DFT results

compound  space group  theory  result
BaCa₂Ge₄  Immm  r²SCAN  unit cell volume (14 atoms) 366.4 Å³; volume per atom 26.17 Å³
Sc2In3Ga3N8  P3m1  r²SCAN  unit cell volume (16 atoms) 219.2 Å³
ZrGeC₂  P3m1  GGA-PBEsol  conventional cell volume (Z = 1) 56.43 Å³
wurtzite AlSb  P63mc  r²SCAN+rVV10  unit-cell volume 116.7 Å³; number of formula units Z 2
Mn₂FeBe₃  C2/m  r²SCAN  unit-cell volume 235.4 Å³; number of atoms in the cell 24
ThCu₂Si₂  I4/mmm  r²SCAN  volume of the unit cell 165.3 Å³; number of formula units Z 2
V₄SnC₂S  P6̄m2  r²SCAN  conventional cell volume 99.12 Å³; number of formula units Z 1; volume per atom 12.39 Å³
ScMn₃FeIr₅  I4₁md  r²SCAN  unit cell volume (Z = 4) 569.2 Å³
Pt2SnBi3  Pm  r²SCAN+rVV10  volume of the conventional unit cell 153.1 Å³; number of atoms in the cell 6
HfV₃C₃Si  R3m  MACE-MPA-0 (machine-learned potential)  unit cell volume (hexagonal axes, 24 atoms) 270.4 Å³
Zn₃STe₂  I4/mmm  GGA-PBEsol  cell volume 252.5 Å³; number of formula units Z 2
Li₇Y₃Ag₂P₆  P31m  r²SCAN  conventional cell volume (Z = 1) 298.3 Å³; volume per atom 16.57 Å³
Sr₂PtSi₃  P6/mmm  r²SCAN  cell volume V (Z = 2) 276.2 Å³
LaFCl2  R3m  rev-vdW-DF2  cell volume (hexagonal axes, Z = 3) 287.5 Å³
BaBe₂VF₈  R3̄  r²SCAN+U  unit cell volume (hexagonal axes, 36 atoms) 437.8 Å³
disodium manganese diphosphate  Imma  PBE+U  cell volume V 760.8 Å³; number of atoms in the cell 48; volume per atom 15.85 Å³
RbNa₃  Fm3̄m  GGA-PBEsol  unit cell volume 753.3 Å³; number of formula units Z 4
LaLu₃O₆  P2₁/m  r²SCAN  unit cell volume (20 atoms) 278.4 Å³; volume per atom 13.92 Å³
CdHg₄S₅  I4̄  GGA-PBEsol  unit cell volume 507.6 Å³; number of formula units Z 2
LuSiB₃O₈  P2₁/c  r²SCAN  cell volume V 484.1 Å³; number of atoms in the cell 52
NiAs-type BaO  P63/mmc  PET-OMat-S (machine-learned potential)  unit cell volume (4 atoms) 85.75 Å³
In₄AlGaSb₆  Pm  GGA-PBEsol  conventional cell volume (12 atoms) 392.1 Å³
Ca₂AlVO₆  C2/m  r²SCAN  unit cell volume (Z = 2) 205.2 Å³
WMoO₆  Pmm2  PET-MAD-S 1.6 (machine-learned potential)  unit cell volume 112.6 Å³; number of formula units Z 1
rutile SnO2  P42/mnm  r²SCAN+rVV10  cell volume 72.00 Å³; number of atoms in the cell 6
platinum  -  GFN1-xTB (tight binding)  cell volume (4 atoms) 69.13 Å³
chalcopyrite copper indium disulfide  -  LDA  volume of the conventional unit cell 323.3 Å³; number of formula units Z 4
Mg2FeH6  Fm-3m  GGA-PBE  volume of the conventional unit cell 262.0 Å³; number of formula units Z 4
Pt3GaGe5  Pmn21  r²SCAN  cell volume V 318.2 Å³; number of atoms in the cell 18
GaSiO₃  C2/c  r²SCAN+rVV10  unit cell volume 443.2 Å³; number of formula units Z 8
K₃Ag₂AuAs₂  P2₁/m  GGA-PBEsol  unit-cell volume 428.9 Å³; number of formula units Z 2; volume per atom 26.81 Å³
Cs₁₂Zn₅GeSe₁₂  P1  r²SCAN+rVV10  unit-cell volume (30 atoms) 1079 Å³; volume per atom 35.98 Å³